Simulation summary

Calculations on MgInTiCl6 (Cc, monoclinic) with r2SCAN+U+rVV10 yield a magnetic moment of 0.11 μB per atom.

Calculations on LiNb2O5 (Cmcm) with r2SCAN yield a volume of 12.5 Å³ per atom.

With r2SCAN+rVV10, we obtain for C30H26F8N4O2 (P-1, triclinic) an electron effective mass of 11.00 electron masses.

Calculations on InAlTe3 (Cc) with Boltzmann equation in r2SCAN yield a share of the lattice thermal conductivity that is tunnelling between modes at 300 K by the Boltzmann equation in r2SCAN of 1.59 %, a ratio of the best direction's lattice thermal conductivity to the worst's at 300 K by the Boltzmann equation in r2SCAN of 1.61, a lattice thermal conductivity in its worst direction at 300 K by the Boltzmann equation in r2SCAN of 1.91 W/(m K), a mean width of the phonons, as a share of their frequency, at 300 K by the Boltzmann equation in r2SCAN of 1.13 % and a mean lattice thermal conductivity in r2SCAN at 300 K of 2.45 W/(m K).